First-principles data

According to r2SCAN shifted to the HSE06 gap, LiZr2(PO4)3 (P21/c) has a static refractive index n(0) of 1.67, a high-frequency dielectric constant ε∞ of 2.77, an optical constant n at 589 nm of 1.68, a zero-frequency electronic birefringence Δn(0) of 0.004, a birefringence Δn at 589 nm of 0.005 and a constringence of 49.

At the r2SCAN level, CaHg(CO₃)₂ (R-3, no. 148) shows a formation energy from the elements of -1.7 eV/atom.

At the G₀W₀@HSE06 level, paraelectric SbSI (geometry from r2SCAN plus rVV10 nonlocal correlation) shows a calculated lowest direct bandgap of 2.70 eV. As measured, it has a smallest direct gap of 1.88 eV (paraelectric, along c, 298 K, E parallel to c, absorption edge).

At the HSE12 level, Y₆FeSb₂ (P-62m, no. 189) shows a D(E) averaged from about 0.2 eV below to about 0.2 eV above EF of 0.496 states/eV per atom, a spin polarization near the Fermi level of 49.68 % and a largest local spin magnetic moment μ_spin of 2.984 μB.

According to HSE06 + SOC, conduction electrons in corundum-type Mg₄Nb₂O₉ has a thermopower at 600 K for a doping level of 1e+18 cm⁻³ of -646 μV/K, a thermopower at 600 K for a doping level of 1e+19 cm⁻³ of -448 μV/K and a thermopower at 600 K for a doping level of 1e+20 cm⁻³ of -255 μV/K.

According to r2SCAN, HfRu₂B₂ (I4/mmm, no. 139) (12 GPa) has a unit-cell edge length a of 3.677 Å, a length of lattice vector c of 8.519 Å, a density ρ of 11.60 g/cm³, a nearest-neighbor distance averaged over all atoms of 2.160 Å, a shortest center-to-vertex distance in the Hf coordination polyhedron of 2.754 Å and a maximum first-shell bond length around hafnium of 2.814 Å.

According to r2SCAN, CuNiSbSe₃ (P2₁2₁2₁, no. 19) has a Ni–Se nearest-neighbor distance of 2.33 Å, a Cu–Se nearest-neighbor distance of 2.38 Å and a Sb–Se nearest-neighbor distance of 2.64 Å.

At the r2SCAN level, ZrAg₄ (Pnma, no. 62) shows an average Bader charge of Zr of 1.61 e and an average Bader charge of Ag of -0.40 e.

At the r2SCAN level, LaYRuPd (F-43m, no. 216) shows a real part of the dielectric constant at a wavelength of 633 nm of -3.6 and an imaginary part of the relative permittivity at 633 nm of 18.

At the HSE06 level, NaYPuBr₆ (P-31c, no. 163) shows a calculated electronic band gap of 1.4 eV.

According to r2SCAN+U, Cu₃RuO₆ (R-3, no. 148) has a calculated electronic band gap of 0.0 eV.

At the r2SCAN level, Sc₃Pd₄Al₂ (P-3m1, no. 164) shows an average Bader charge of Sc of 1.52 e, an average Bader charge of Pd of -1.57 e and an average Bader charge of Al of 0.86 e.

According to SCAN+rVV10, Sr₃STe₂ (I4/mmm, no. 139) has a directional harmonic mean hole mass ⟨1/mh*⟩⁻¹ of 0.388 m0.

At the PBEsol+D3 level, AuAlSeS (P-1) shows a conduction-band effective mass of 0.23 m0.

At the PET-MAD-S 1.6 (machine-learned potential) level, In₄NP₂Sb (Pmm2, no. 25) shows a formation energy from the elements of -0.1 eV/atom.

According to r2SCAN, Cr5As4 (I4/m) has a plasma energy of 2.27 eV, an rms Fermi velocity ⟨v_F²⟩^(1/2) of 2.95 ×10⁵ m/s, an interconnect figure of merit ρλ of 30.5 ×10⁻¹⁶ Ω m², a minimum unscreened plasma frequency of 0.86 eV, a maximum plasma frequency of 3.74 eV and a product of bulk resistivity and mean free path (ρ0λ) along the optimal axis of 11.8 ×10⁻¹⁶ Ω m².

At the r2SCAN+rVV10 level, InAl7Sb8 (F-43m) shows a density ρ of 4.45 g/cm³, a decomposition energy ΔEd (compound minus competing phases) of 5 meV atom⁻¹ and an atomization energy per atom of 3.43 eV/atom.

At the r2SCAN level, Hf₄NbGa₃ (I4/mcm, no. 140) shows an average Bader charge of Hf of 1.08 e, an average Bader charge of Nb of 0.29 e and an average Bader charge of Ga of -1.53 e.

According to r2SCAN, NbFeSi (Cmcm) has a per-atom electron population of the occupied Nb(4d) states of 4.4, an occupied Nb 4d band center relative to the Fermi level of -2.67 eV, a per-atom electron population of the occupied Fe(3d) states of 6.8, an occupied Fe 3d band center relative to the Fermi level of -2.89 eV, a per-atom electron population of the occupied Si(3p) states of 3.0 and an occupied Si 3p band center relative to the Fermi level of -4.07 eV.

At the r2SCAN level, Sc₄PtZn₃ (P4/mmm, no. 123) shows a density of states at the Fermi level with spin-orbit coupling of 0.66 per eV per atom and a cohesive energy with SOC of 3.84 eV/atom.

At the r2SCAN with hybrid band edges level, amorphous Be0.9Ga0.1O1.05 on GaN (remark: a learned potential made the glass; this method failed a lab check: barrier for electrons) shows a CBO (Be₀.₉Ga₀.₁O₁.₀₅ relative to GaN) of 2.48 eV.

At the r2SCAN+U level, TlGaUBr6 (P-31c) shows a mean Bader atomic volume of thallium of 34.9 Å³, a mean Bader atomic volume of gallium of 24.4 Å³, a mean Bader atomic volume of uranium of 20.4 Å³ and a mean Bader atomic volume of bromine of 42.5 Å³.

According to r2SCAN, the vacancy–N complex (V(C)–N(C)) in 4H-SiC has a minimum energy found with respect to the nearest pair for charge +1 and defect–defect distance 4.35 Å of 0.09 eV and a minimum energy found with respect to the nearest pair for charge +1 and defect–defect distance 4.36 Å of 0.12 eV.

According to r2SCAN, HfTa₂Ru (Immm, no. 71) has a per-atom electron population of the occupied Hf(5d) states of 2.9, an occupied Hf 5d band center relative to the Fermi level of -2.53 eV, a per-atom electron population of the occupied Ta(5d) states of 4.0, an occupied Ta 5d band center relative to the Fermi level of -2.14 eV, a per-atom electron population of the occupied Ru(4d) states of 7.3 and an occupied Ru 4d band center relative to the Fermi level of -2.91 eV.